{"formula": "K2HgPo", "sg": "Fm-3m", "xc": "r²SCAN+rVV10", "energy above the convex hull [meV/atom]": 0.0, "crystal binding energy relative to isolated atoms [eV per atom]": 2.07, "ρ [g/cm3]": 5.62, "ΔE_f with SOC [eV per atom]": -0.758}
{"formula": "Mn8Si", "sg": "I4/mmm", "xc": "r2SCAN", "cell volume per atom [Å³/atom]": 10.6}
{"formula": "BaMoO3", "sg": "C2221, orthorhombic", "xc": "r²SCAN+U", "C11 [GPa]": 190, "C12 [GPa]": 82.0, "C13 [GPa]": 53.1, "C22 [GPa]": 191, "C23 [GPa]": 69.8, "C33 [GPa]": 126}
{"formula": "ordered Mg0.5Zn0.5Ni2O4", "sg": "C2/m, monoclinic", "xc": "r²SCAN+U", "zz component of the Mg electric-field-gradient tensor in its principal axis system [×10²¹ V/m²]": -1.06, "EFG asymmetry (Mg)": 0.88, "Mg quadrupolar coupling magnitude [MHz]": 5.09, "highest NQR transition frequency for Mg [MHz]": 1.37, "zz component of the Zn electric-field-gradient tensor in its principal axis system [×10²¹ V/m²]": 3.10, "EFG asymmetry (Zn)": 0.77}
{"formula": "ordered Rb0.5Li0.5BH4", "sg": "Cmc21, orthorhombic", "xc": "r2SCAN", "percent expansion of the a axis for 1% volume expansion": 0.21, "relative change in lattice constant b (%) for a volume expansion of 1%": 0.50, "Δc/c (%) per 1% ΔV/V": 0.29}
{"formula": "SrMoN3", "sg": "P1", "case": "S on N's site, site 1a at 0.55 0.87 0.65, in equilibrium with the phases into which the crystal would decompose", "xc": "r²SCAN with HSE06 band edges", "remark": "further charges may be stable", "formation energy (charge +1, Fermi level at VBM) [eV]": 1.25, "formation energy (charge 0, Fermi level at VBM) [eV]": 2.63}
{"formula": "C18H10S2", "sg": "P21/c, monoclinic", "xc": "PET-OMAD-S+D3(BJ) (machine-learned potential)", "ΔE_f [eV per atom]": 0.03}
{"formula": "Y3Pd4Ge4", "sg": "Immm, orthorhombic", "xc": "r2SCAN", "wavelength of the reflectance dip [nm]": 500, "reflectance at the dip [%]": 44}
{"formula": "V3O5F", "sg": "Amm2, orthorhombic", "xc": "r²SCAN+U", "Curie temperature T_C [K]": 141, "magnetic transition temperature (MFA) [K]": 232, "paramagnetic Curie temperature θ_p [K]": 190, "magnon bandwidth W [meV]": 180, "spin wave stiffness D [meV Å²]": 104, "exchange stiffness parameter [pJ/m]": 1.8}
{"formula": "Nb5RuIr4", "sg": "P4/mmm", "xc": "r2SCAN", "zz component of the Ru electric-field-gradient tensor in its principal axis system [×10²¹ V/m²]": 8.63, "EFG asymmetry (Ru)": 0.00, "Ru quadrupolar coupling magnitude [MHz]": 96.0, "highest NQR transition frequency for Ru [MHz]": 28.8}
{"formula": "CuIn4AlSe8", "sg": "P-42m, tetragonal", "xc": "LDA", "softest optical mode frequency at q = 0 (negative if unstable) [cm-1]": 38.86}
{"formula": "TaON(100) with a ScAlN2(010) [wurtzite (10-10)] overlayer, coincidence cell 2", "xc": "r²SCAN+rVV10", "work of separation W_sep [J/m2]": 1.49, "minimum distance across the interface d_min [Å]": 1.88, "interface dipole Δ [eV]": -2.29}
{"formula": "SrTa2O6", "case": "thin (010)-oriented layer, thickness t ≈ 8 Å (ordered-cell indices), V substitution at the outermost Ta sites", "xc": "r2SCAN", "conduction band minimum below the vacuum level [eV]": 3.84}
{"formula": "monoclinic GaAlO3", "sg": "C2/m, monoclinic", "case": "Si_Al center, optimal growth conditions for forming the defect", "xc": "r²SCAN with HSE06 band edges", "remark": "further charges may be stable", "defect formation energy at mid-gap [eV]": 0.38}
{"formula": "Sc5P4Se", "sg": "I4/m, tetragonal", "xc": "r2SCAN", "unscreened Drude plasma energy [eV]": 3.66, "lowest unscreened intraband plasma energy over electric-field directions [eV]": 3.60, "ħω of the lowest plasmon [eV]": 0.95, "transparency window width above the plasmon energy [eV]": 0.00, "solar-weighted absorptance of an optically thick sample [%]": 61, "daylight transmittance of a 10 nm film [%]": 36}
{"formula": "LiCaP", "sg": "Pnma, orthorhombic", "xc": "r²SCAN+U", "a-axis lattice thermal conductivity κ_lat at room temperature (r2SCAN+U, phonon BTE) [W/mK]": 4.83, "b-axis κ_L at room temperature from the phonon BTE with r2SCAN+U [W/mK]": 5.76, "r²SCAN+U Boltzmann transport lattice thermal conductivity κ_lat along [001] at room temperature [W/mK]": 3.48, "phonon thermal conductivity κ_ph in the direction where it is highest, from the Boltzmann equation with r2SCAN+U at room temperature [W/mK]": 5.76, "mean free path at which the normalized cumulative κ_ph reaches 0.5 at room temperature in r²SCAN+U BTE calculations [nm]": 21.6, "directionally averaged isotopically pure lattice thermal conductivity κ_lat at room temperature from the Boltzmann transport equation with r²SCAN+U [W/mK]": 4.77}